Calculated properties

* Pm-3m ScPt3(111) on P42/mnm MnF2(101): r2SCAN+rVV10 shortest interatomic distance across the interface 2.01 Å, interface dipole barrier -0.18 eV
* SnAg₂Se₃ (Imm2), vacancy on the Ag sublattice (V_Ag), Δμ at the growth limit of lowest defect ΔHf: r2SCAN+rVV10 with HSE06 band edges defect formation energy at the valence band maximum (q = 0) 0.45 eV, defect formation energy at the valence band maximum (q = -1) 0.53 eV